Calculated properties

With HSE06+SOC, we obtain for the junction between In<sub>0.5625</sub>Al<sub>0.4375</sub>As<sub>0.375</sub>Sb<sub>0.625</sub> and AlAs<sub>1−x</sub>Sb<sub>x</sub> (x = 0.9375), (001) orientation, at the in-plane lattice constant of GaSb a conduction band step from In<sub>0.5625</sub>Al<sub>0.4375</sub>As<sub>0.375</sub>Sb<sub>0.625</sub> to AlAs<sub>0.0625</sub>Sb<sub>0.9375</sub> of 0.492 eV, a valence band step from AlAs<sub>0.0625</sub>Sb<sub>0.9375</sub> to In<sub>0.5625</sub>Al<sub>0.4375</sub>As<sub>0.375</sub>Sb<sub>0.625</sub> of 0.145 eV, a calculated E<sub>g</sub>(In<sub>0.5625</sub>Al<sub>0.4375</sub>As<sub>0.375</sub>Sb<sub>0.625</sub>) of 0.865 eV and a calculated E<sub>g</sub>(AlAs<sub>0.0625</sub>Sb<sub>0.9375</sub>) of 1.50 eV.